Computed values

Within PET-OMAD-S (machine-learned potential), Co2GaAl [Fm-3m] is found to have a cell volume of 181.3 Å³, a number of formula units Z of 4 and a volume per atom of 11.33 Å³.
Ni$_{7}$CuGe$_{2}$Si$_{2}$ [P-62m] was studied in r2SCAN, where its unit cell volume equals 415.8 Å³ and its number of formula units Z equals 3.
Ti$_{4}$SiN$_{3}$ [P6$_{3}$/mmc] was studied in r2SCAN, where its unit cell volume (16 atoms) equals 174.2 Å³.
Within LDA, monoclinic MgZn2STeSe [C2, #5] is found to have a unit cell volume (Z = 4) of 577.8 Å³ and a volume per atom of 24.07 Å³.
Within BLYP, Nb$_{2}$O$_{5}$ (niobium(V) oxide) [Pmmn] is found to have a unit cell volume (Z = 2) of 206.6 Å³.
Within HSE06, K2NiF4-type CaNdAlO$_{4}$ [I4mm] is found to have a conventional cell volume (Z = 2) of 163.7 Å³ and a volume per atom of 11.69 Å³.
Tl3Be2Br11 [R32] was studied in r²SCAN+rVV10, where its cell volume V (hexagonal axes) equals 1372 Å³, its number of formula units Z equals 3 and its volume per atom equals 28.58 Å³.
Within r²SCAN+rVV10, CsLi$_{2}$Cl$_{3}$ [Pbcn] is found to have a volume of the unit cell (24 atoms) of 605.3 Å³ and a volume per atom of 25.22 Å³.
Within PBE+D3(BJ), Al$_{2}$NP [Amm2] is found to have a unit-cell volume (Z = 2) of 113.8 Å³.
RbRuAsO$_{6}$ [P312] was studied in r2SCAN, where its cell volume V (9 atoms) equals 138.0 Å³ and its volume per atom equals 15.33 Å³.
Within SevenNet-0 (machine-learned potential), KInCu$_{2}$O$_{4}$ [Amm2] is found to have a volume of the unit cell of 216.6 Å³ and a number of formula units Z of 2.
Within PBEsol, MgNiPt$_{3}$S$_{5}$O$_{3}$ [Cm] is found to have a volume of the conventional unit cell (Z = 2) of 430.6 Å³.
Within r²SCAN+U, Pb$_{2}$MnPuO$_{6}$ [C2/m] is found to have a unit cell volume of 285.8 Å³, a number of atoms in the cell of 20 and a volume per atom of 14.29 Å³.
Al$_{2}$In$_{4}$PAs$_{5}$ [P1] was studied in PBEsol, where its cell volume equals 309.4 Å³ and its number of formula units Z equals 1.
NaAcF4 [P3] was studied in r²SCAN0, where its volume of the unit cell (Z = 3) equals 265.7 Å³.
Li2CdIn [F-43m] was studied in LDA, where its volume of the conventional unit cell equals 279.3 Å³ and its number of atoms in the cell equals 16.